DFT results

- monoclinic Zr₂InTe₄ in P2/m: r²SCAN formation energy -0.88 eV per atom
- YMn4Ga8 in I4/mmm: r²SCAN formation energy -0.29 eV per atom
- monoclinic Sr₅AsP₇ in Cm: r²SCAN+D4 (remark: doubtful: it includes the strain energy of another functional's geometry) formation energy -1.05 eV per atom
- tetragonal ordered Mg₀.₂Hg₀.₄Zn₀.₄Se in I4̄m2: r²SCAN+rVV10 formation energy -0.69 eV per atom
- LaIr3P2 in C2/m: r²SCAN formation energy -0.94 eV per atom
- tetragonal Bi₂LaO₄Br in P4/mmm: MACE-MPA-0 (machine-learned potential) formation energy -2.13 eV per atom
- K2Si4O9 in P63/m: SCAN formation energy -2.88 eV per atom [experiment: K2Si4O9 (phase not stated): formation enthalpy -4315.8 kJ/mol (298 K)]
- tetragonal IrCo in P4/mmm: r²SCAN formation energy 0.07 eV per atom
- monoclinic Ga₃NiO₃ in Pm: r²SCAN formation energy -1.54 eV per atom
- Sr3CdIn2 in P4/mmm: rev-vdW-DF2 (remark: doubtful: it includes the strain energy of another functional's geometry) formation energy -0.43 eV per atom
- trigonal Cs₃Sb₂Br₉ in P3̄m1: optB88-vdW formation energy -1.26 eV per atom
- triclinic FeC₂N₂S₂ in P1̄: MS1 (remark: doubtful: it includes the strain energy of another functional's geometry) formation energy 0.16 eV per atom
- tetragonal AgSc₃Mg₂ in P4/mmm: PET-OMat-S (machine-learned potential) formation energy -0.12 eV per atom
- CrMnPt6 in P4/mmm: GAM (remark: doubtful: it includes the strain energy of another functional's geometry) formation energy -0.28 eV per atom
- Ba2LaTaO6 in C2/m: HSE formation energy -3.24 eV per atom
- Na4PbO4 in P-1: r²SCAN formation energy -1.43 eV per atom